DFT results

Compound, Space group, System, Theory, Remark, Result
Rb₂Se₂, "P6̄2m, no. 189", "point defect Sb_Se, Wyckoff position 4h (1/3, 2/3, 0.2)", r2SCAN+rVV10 with HSE06 band edges, -, transition level above valence band (+1/0) 0.68 eV; transition level below conduction band (+1/0) 1.19 eV
ZrBe₂, "P6/mmm, no. 191", -, r²SCAN, -, plasma frequency 4.96 eV; rms Fermi velocity 4.81 ×10⁵ m/s; resistivity times mean free path 9.73 ×10⁻¹⁶ Ω m²; lowest plasma frequency 4.42 eV; highest plasma frequency 5.90 eV; resistivity times mean free path along best axis 6.79 ×10⁻¹⁶ Ω m²
P4/mmm TiAlN2(001) [rock salt (100)] on P4mm BaTiO3(100), -, -, r2SCAN+rVV10 with HSE06 band edges, this method failed a lab check: a barrier's change between two metals on one substrate, electron barrier 0.66 eV; hole barrier 2.62 eV
CsNa₂Cu₃P₂, "R3̄m, no. 166", -, r2SCAN+SOC, -, r2SCAN gap with the coupling 0.52 eV
Ba₂Gd₂Co₄O₁₁, "P2/m, no. 10", -, r2SCAN+U, -, bulk modulus 148 GPa
Pb3ZrTi2O9, Pmm2, "Zr vacancy, in the growth that favours it most", r2SCAN with HSE06 band edges, further charges may be stable, formation energy with Fermi level at valence band top (charge 0) 4.72 eV; formation energy with Fermi level at valence band top (charge -1) 5.49 eV; formation energy with Fermi level at valence band top (charge -2) 5.87 eV; formation energy with Fermi level at valence band top (charge -4) 7.08 eV
Sr₂V₃O₈, "C2/m, no. 12", -, GW (G0W0 from r2SCAN), -, calculated band gap 1.61 eV
Cs₃AgF₆, "P1̄, no. 2", 4 GPa, r²SCAN, "doubtful: the cells may be in different spin or electronic states, so their differences needn't come from the stated change", lowest optical phonon at the zone centre (negative if imaginary) 55.88 cm⁻¹